DFT results

formula & space group & system & theory & remark & result \\
\hline
Hf$_2$CuGe$_4$ & Cmcm & n-type carriers & r²SCAN + SOC & The undoped crystal's own electrons and holes change the coefficient by 10 μV/K or more up to 10²⁰ per cm³ at 300 K, up to 10²¹ at 600 K and up to 10²¹ at 900 K, and the second set's often at heavier doping and lower temperature too. Those values, of which some even have their sign reversed, hang on the overlap, and on giving electrons and holes the same relaxation time & thermoelectric power (TEP) at 900 K with doping of 1e+19 per cubic centimetre 11 μV K⁻¹; thermoelectric power (TEP) at 900 K with doping of 1e+20 per cubic centimetre 11 μV K⁻¹; thermoelectric power (TEP) at 900 K with doping of 1e+21 per cubic centimetre 13 μV K⁻¹ \\
alpha-trilithium hexahydroaluminate & - & n-type carriers & HSE06 + SOC & - & thermoelectric power (TEP) at 900 K with doping of 1e+18 per cubic centimetre -783 μV K⁻¹; thermoelectric power (TEP) at 900 K with doping of 1e+19 per cubic centimetre -585 μV K⁻¹; thermoelectric power (TEP) at 900 K with doping of 1e+20 per cubic centimetre -387 μV K⁻¹; thermoelectric power (TEP) at 900 K with doping of 1e+21 per cubic centimetre -192 μV K⁻¹ \\
Sr$_2$PtHfO$_6$ & C2/m & hole transport & r²SCAN + SOC & - & thermoelectric power (TEP) at 900 K with doping of 1e+18 per cubic centimetre 833 μV K⁻¹; thermoelectric power (TEP) at 900 K with doping of 1e+19 per cubic centimetre 635 μV K⁻¹; thermoelectric power (TEP) at 900 K with doping of 1e+20 per cubic centimetre 436 μV K⁻¹; thermoelectric power (TEP) at 900 K with doping of 1e+21 per cubic centimetre 237 μV K⁻¹ \\
BaPd(PO$_4$)$_2$ & C2/m & n-type carriers & r²SCAN + SOC & The undoped crystal's own electrons and holes change the coefficient by 10 μV/K or more up to 10¹⁸ per cm³ at 900 K, and the second set's often at heavier doping and lower temperature too. Those values hang on the gap, and on giving electrons and holes the same relaxation time. r2SCAN usually makes a gap too narrow. HSE06 gives these bands a gap of 2.62 eV & thermoelectric power (TEP) at 900 K with doping of 1e+18 per cubic centimetre -698 μV K⁻¹; thermoelectric power (TEP) at 900 K with doping of 1e+19 per cubic centimetre -585 μV K⁻¹; thermoelectric power (TEP) at 900 K with doping of 1e+20 per cubic centimetre -388 μV K⁻¹; thermoelectric power (TEP) at 900 K with doping of 1e+21 per cubic centimetre -189 μV K⁻¹ \\
NaIO$_2$F$_2$ & Cmcm & hole transport & HSE06 + SOC & - & thermoelectric power (TEP) at 900 K with doping of 1e+18 per cubic centimetre 860 μV K⁻¹; thermoelectric power (TEP) at 900 K with doping of 1e+19 per cubic centimetre 661 μV K⁻¹; thermoelectric power (TEP) at 900 K with doping of 1e+20 per cubic centimetre 463 μV K⁻¹; thermoelectric power (TEP) at 900 K with doping of 1e+21 per cubic centimetre 262 μV K⁻¹ \\
titanium(IV) oxide (TiO$_2$) & Pnma & hole transport & HSE06 + SOC & - & thermoelectric power (TEP) at 900 K with doping of 1e+18 per cubic centimetre 853 μV K⁻¹; thermoelectric power (TEP) at 900 K with doping of 1e+19 per cubic centimetre 655 μV K⁻¹; thermoelectric power (TEP) at 900 K with doping of 1e+20 per cubic centimetre 457 μV K⁻¹; thermoelectric power (TEP) at 900 K with doping of 1e+21 per cubic centimetre 260 μV K⁻¹ \\
NaPd$_3$Si$_2$ & Imm2 & n-type carriers & r²SCAN + SOC & The undoped crystal's own electrons and holes change the coefficient by 10 μV/K or more up to 10²¹ per cm³ at 300 K, up to 10²¹ at 600 K and up to 10²¹ at 900 K, and the second set's often at heavier doping and lower temperature too. Those values hang on the overlap, and on giving electrons and holes the same relaxation time. HSE06 gives these bands no gap & thermoelectric power (TEP) at 900 K with doping of 1e+18 per cubic centimetre -18 μV K⁻¹; thermoelectric power (TEP) at 900 K with doping of 1e+19 per cubic centimetre -18 μV K⁻¹; thermoelectric power (TEP) at 900 K with doping of 1e+20 per cubic centimetre -18 μV K⁻¹; thermoelectric power (TEP) at 900 K with doping of 1e+21 per cubic centimetre -15 μV K⁻¹ \\
PtAs2 & Pa-3 & electrons & r²SCAN + SOC & The undoped crystal's own electrons and holes change the coefficient by 10 μV/K or more up to 10¹⁸ per cm³ at 600 K and up to 10¹⁹ at 900 K, and the second set's often at heavier doping and lower temperature too. Those values hang on the gap, and on giving electrons and holes the same relaxation time. r2SCAN usually makes a gap too narrow. HSE06 gives these bands a gap of 0.64 eV & thermoelectric power (TEP) at 900 K with doping of 1e+18 per cubic centimetre -19 μV K⁻¹; thermoelectric power (TEP) at 900 K with doping of 1e+19 per cubic centimetre -159 μV K⁻¹; thermoelectric power (TEP) at 900 K with doping of 1e+20 per cubic centimetre -186 μV K⁻¹; thermoelectric power (TEP) at 900 K with doping of 1e+21 per cubic centimetre -107 μV K⁻¹ \\
ordered Cd$_{0.5}$Zn$_{0.5}$O & Pna2$_1$ & n-type carriers & r²SCAN + SOC & The undoped crystal's own electrons and holes change the coefficient by 10 μV/K or more up to 10¹⁸ per cm³ at 600 K and up to 10¹⁸ at 900 K, and the second set's often at heavier doping and lower temperature too. Those values hang on the gap, and on giving electrons and holes the same relaxation time. r2SCAN usually makes a gap too narrow. HSE06 gives these bands a gap of 1.59 eV & thermoelectric power (TEP) at 900 K with doping of 1e+18 per cubic centimetre -224 μV K⁻¹; thermoelectric power (TEP) at 900 K with doping of 1e+19 per cubic centimetre -190 μV K⁻¹; thermoelectric power (TEP) at 900 K with doping of 1e+20 per cubic centimetre -78 μV K⁻¹ \\
tellurite (tellurium(IV) oxide) & - & n-type carriers & HSE06 + SOC & - & thermoelectric power (TEP) at 900 K with doping of 1e+18 per cubic centimetre -560 μV K⁻¹; thermoelectric power (TEP) at 900 K with doping of 1e+19 per cubic centimetre -362 μV K⁻¹; thermoelectric power (TEP) at 900 K with doping of 1e+20 per cubic centimetre -175 μV K⁻¹ \\
AgNbO3 & Pm-3m & holes & HSE06 + SOC & - & thermoelectric power (TEP) at 900 K with doping of 1e+18 per cubic centimetre 860 μV K⁻¹; thermoelectric power (TEP) at 900 K with doping of 1e+19 per cubic centimetre 662 μV K⁻¹; thermoelectric power (TEP) at 900 K with doping of 1e+20 per cubic centimetre 465 μV K⁻¹; thermoelectric power (TEP) at 900 K with doping of 1e+21 per cubic centimetre 276 μV K⁻¹ \\
ThGa$_2$ & I4$_1$/amd & hole transport & r²SCAN + SOC & The undoped crystal's own electrons and holes change the coefficient by 10 μV/K or more up to 10²⁰ per cm³ at 300 K, up to 10²⁰ at 600 K and up to 10²¹ at 900 K, and the second set's often at heavier doping and lower temperature too. Those values hang on the overlap, and on giving electrons and holes the same relaxation time. r2SCAN can close a real gap. HSE06 gives these bands no gap & thermoelectric power (TEP) at 900 K with doping of 1e+18 per cubic centimetre 7 μV K⁻¹; thermoelectric power (TEP) at 900 K with doping of 1e+19 per cubic centimetre 9 μV K⁻¹; thermoelectric power (TEP) at 900 K with doping of 1e+20 per cubic centimetre 21 μV K⁻¹; thermoelectric power (TEP) at 900 K with doping of 1e+21 per cubic centimetre 66 μV K⁻¹ \\
HfZr$_2$Pd$_4$As$_4$ & Pm & n-type carriers & HSE06 + SOC & - & thermoelectric power (TEP) at 900 K with doping of 1e+18 per cubic centimetre 2 μV K⁻¹; thermoelectric power (TEP) at 900 K with doping of 1e+19 per cubic centimetre 1 μV K⁻¹; thermoelectric power (TEP) at 900 K with doping of 1e+20 per cubic centimetre -4 μV K⁻¹; thermoelectric power (TEP) at 900 K with doping of 1e+21 per cubic centimetre -33 μV K⁻¹ \\
LaWBO$_6$ & P2$_1$ & hole transport & HSE06 + SOC & - & thermoelectric power (TEP) at 900 K with doping of 1e+18 per cubic centimetre 854 μV K⁻¹; thermoelectric power (TEP) at 900 K with doping of 1e+19 per cubic centimetre 655 μV K⁻¹; thermoelectric power (TEP) at 900 K with doping of 1e+20 per cubic centimetre 457 μV K⁻¹; thermoelectric power (TEP) at 900 K with doping of 1e+21 per cubic centimetre 260 μV K⁻¹ \\
vacancy-ordered double perovskite caesium zirconium chloride & - & n-type carriers & r²SCAN + SOC & - & thermoelectric power (TEP) at 900 K with doping of 1e+18 per cubic centimetre -819 μV K⁻¹; thermoelectric power (TEP) at 900 K with doping of 1e+19 per cubic centimetre -620 μV K⁻¹; thermoelectric power (TEP) at 900 K with doping of 1e+20 per cubic centimetre -422 μV K⁻¹; thermoelectric power (TEP) at 900 K with doping of 1e+21 per cubic centimetre -222 μV K⁻¹ \\
Cs$_2$NaErCl$_6$ & Fm$\bar{3}$m & n-type carriers & r²SCAN + SOC & - & thermoelectric power (TEP) at 900 K with doping of 1e+18 per cubic centimetre -770 μV K⁻¹; thermoelectric power (TEP) at 900 K with doping of 1e+19 per cubic centimetre -572 μV K⁻¹; thermoelectric power (TEP) at 900 K with doping of 1e+20 per cubic centimetre -375 μV K⁻¹; thermoelectric power (TEP) at 900 K with doping of 1e+21 per cubic centimetre -185 μV K⁻¹ \\
chalcopyrite In$_{0.5}$Ga$_{0.5}$P & I$\bar{4}$2d & hole transport & r²SCAN + SOC & - & thermoelectric power (TEP) at 900 K with doping of 1e+18 per cubic centimetre 684 μV K⁻¹; thermoelectric power (TEP) at 900 K with doping of 1e+19 per cubic centimetre 486 μV K⁻¹; thermoelectric power (TEP) at 900 K with doping of 1e+20 per cubic centimetre 292 μV K⁻¹; thermoelectric power (TEP) at 900 K with doping of 1e+21 per cubic centimetre 121 μV K⁻¹ \\
Ba3Te2Se & P-3m1 & holes & HSE06 + SOC & - & thermoelectric power (TEP) at 900 K with doping of 1e+18 per cubic centimetre 636 μV K⁻¹; thermoelectric power (TEP) at 900 K with doping of 1e+19 per cubic centimetre 439 μV K⁻¹; thermoelectric power (TEP) at 900 K with doping of 1e+20 per cubic centimetre 251 μV K⁻¹; thermoelectric power (TEP) at 900 K with doping of 1e+21 per cubic centimetre 110 μV K⁻¹ \\
Mg3V2O8 & Cmce & holes & HSE06 + SOC & - & thermoelectric power (TEP) at 900 K with doping of 1e+18 per cubic centimetre 804 μV K⁻¹; thermoelectric power (TEP) at 900 K with doping of 1e+19 per cubic centimetre 605 μV K⁻¹; thermoelectric power (TEP) at 900 K with doping of 1e+20 per cubic centimetre 408 μV K⁻¹; thermoelectric power (TEP) at 900 K with doping of 1e+21 per cubic centimetre 215 μV K⁻¹ \\
Hf(AsO$_4$)F & C2/m & n-type carriers & r²SCAN + SOC & - & thermoelectric power (TEP) at 900 K with doping of 1e+18 per cubic centimetre -744 μV K⁻¹; thermoelectric power (TEP) at 900 K with doping of 1e+19 per cubic centimetre -546 μV K⁻¹; thermoelectric power (TEP) at 900 K with doping of 1e+20 per cubic centimetre -349 μV K⁻¹; thermoelectric power (TEP) at 900 K with doping of 1e+21 per cubic centimetre -161 μV K⁻¹ \\
BaYAgTeSe2 & Cmcm & electrons & HSE06 + SOC & - & thermoelectric power (TEP) at 900 K with doping of 1e+18 per cubic centimetre -608 μV K⁻¹; thermoelectric power (TEP) at 900 K with doping of 1e+19 per cubic centimetre -411 μV K⁻¹; thermoelectric power (TEP) at 900 K with doping of 1e+20 per cubic centimetre -219 μV K⁻¹; thermoelectric power (TEP) at 900 K with doping of 1e+21 per cubic centimetre -74 μV K⁻¹ \\
Cs$_4$Sb$_2$O$_5$ & Cm & hole transport & r²SCAN + SOC & - & thermoelectric power (TEP) at 900 K with doping of 1e+18 per cubic centimetre 750 μV K⁻¹; thermoelectric power (TEP) at 900 K with doping of 1e+19 per cubic centimetre 551 μV K⁻¹; thermoelectric power (TEP) at 900 K with doping of 1e+20 per cubic centimetre 352 μV K⁻¹; thermoelectric power (TEP) at 900 K with doping of 1e+21 per cubic centimetre 147 μV K⁻¹ \\
InCl & Cmcm & electrons & HSE06 + SOC & - & thermoelectric power (TEP) at 900 K with doping of 1e+18 per cubic centimetre -617 μV K⁻¹; thermoelectric power (TEP) at 900 K with doping of 1e+19 per cubic centimetre -419 μV K⁻¹; thermoelectric power (TEP) at 900 K with doping of 1e+20 per cubic centimetre -229 μV K⁻¹; thermoelectric power (TEP) at 900 K with doping of 1e+21 per cubic centimetre -83 μV K⁻¹ \\
cubic perovskite NdAlO3 & Pm-3m & holes & HSE06 & - & thermoelectric power (TEP) at 900 K with doping of 1e+18 per cubic centimetre 792 μV K⁻¹; thermoelectric power (TEP) at 900 K with doping of 1e+19 per cubic centimetre 594 μV K⁻¹; thermoelectric power (TEP) at 900 K with doping of 1e+20 per cubic centimetre 397 μV K⁻¹; thermoelectric power (TEP) at 900 K with doping of 1e+21 per cubic centimetre 211 μV K⁻¹ \\